| formula | space group | method | result |
|---|---|---|---|
| Sc3NiSi2 | Pnma | r²SCAN | mean net atomic charge of Sc from Bader analysis 1.52 e; mean net atomic charge of Ni from Bader analysis -1.24 e; mean net atomic charge of Si from Bader analysis -1.67 e |
| ZrTi2NiPd3As4 | Pm | r²SCAN | mean net atomic charge of Zr from Bader analysis 1.65 e; mean net atomic charge of Ti from Bader analysis 1.48 e; mean net atomic charge of Ni from Bader analysis -0.14 e; mean net atomic charge of Pd from Bader analysis -0.43 e; mean net atomic charge of As from Bader analysis -0.80 e |
| C10H10Cl4N6Zn | Cmc21 | r2SCAN+rVV10 | mean net atomic charge of Zn from Bader analysis 1.15 e; mean net atomic charge of C from Bader analysis 0.71 e; mean net atomic charge of N from Bader analysis -1.33 e; mean net atomic charge of H from Bader analysis 0.25 e; mean net atomic charge of Cl from Bader analysis -0.70 e |
| SrAg2TeO6 | P21/c | r²SCAN | mean net atomic charge of Ag from Bader analysis 0.96 e; mean net atomic charge of Sr from Bader analysis 1.66 e; mean net atomic charge of Te from Bader analysis 3.38 e; mean net atomic charge of O from Bader analysis -1.16 e |
| YMnAlO5 | Pbam | r2SCAN+U | mean net atomic charge of Y from Bader analysis 2.27 e; mean net atomic charge of Mn from Bader analysis 2.02 e; mean net atomic charge of Al from Bader analysis 2.58 e; mean net atomic charge of O from Bader analysis -1.37 e |
| Mg5AlSn4 | P4/mmm | r²SCAN | mean net atomic charge of Mg from Bader analysis 1.47 e; mean net atomic charge of Al from Bader analysis -1.67 e; mean net atomic charge of Sn from Bader analysis -1.42 e |
| CsNaTiTe3 | C2/c | r2SCAN+rVV10 | mean net atomic charge of Cs from Bader analysis 0.79 e; mean net atomic charge of Na from Bader analysis 0.84 e; mean net atomic charge of Ti from Bader analysis 1.54 e; mean net atomic charge of Te from Bader analysis -1.05 e |
| La2MgZr | P4/mmm | r²SCAN | mean net atomic charge of La from Bader analysis 0.37 e; mean net atomic charge of Mg from Bader analysis -0.23 e; mean net atomic charge of Zr from Bader analysis -0.50 e |